Simulation summary

| Formula | Symmetry | Theory | L* value | CIE 1976 a* coordinate | b* value | C* (CIELAB color) |
|---|---|---|---|---|---|---|
| La2CuSiN | P21/m | r2SCAN | 65 | 4 | -2 | 4 |
| MgAg4 | C2/m | r2SCAN | 95 | -1 | 13 | 13 |
| GdScZn4 | P6/mmm | r2SCAN | 75 | 4 | 5 | 7 |
| HoRu2Si2 | I4/mmm | r2SCAN | 74 | -3 | 7 | 8 |
| Fe5Pd | Cmmm | r2SCAN | 78 | 1 | 2 | 3 |
| Sc3ZnN | Pm-3m | r2SCAN | 76 | 0.00 | 1 | 1 |
| Ca2CuGa7 | P-4m2 | r2SCAN | 81 | -1 | -2 | 3 |
| ScPd3Al2 | P4/mmm | r2SCAN | 77 | 5 | 22 | 23 |
| Mg2AgBi | P4/mmm | r2SCAN | 89 | 1 | -1 | 1 |
| Y2Rh4GaSi3 | P-4m2 | r2SCAN | 75 | 5 | 1 | 5 |
| TiAlB4 | Immm | r2SCAN | 76 | -1 | 7 | 7 |
| Cu5AgZn6 | Cmmm | r2SCAN | 82 | 11 | 5 | 12 |
| Sc8NSe4S3 | R-3m | r2SCAN | 65 | 10 | 19 | 22 |
| Ag2SeBr5 | Cmcm | r2SCAN+rVV10 | 60 | 8 | -3 | 9 |
| ScTaAl | P4/nmm | r2SCAN | 79 | -1 | 10 | 10 |
| LaPdIn | Pnma | r2SCAN | 78 | 1 | 4 | 4 |